InGa3SbP3 (R3m) by r2SCAN meta-GGA → unit cell volume (hexagonal axes) 566.2 Å³, number of formula units Z 3
EuO8SrU2 (R-3m) by r2SCAN meta-GGA → conventional cell volume (hexagonal axes, 36 atoms) 485.6 Å³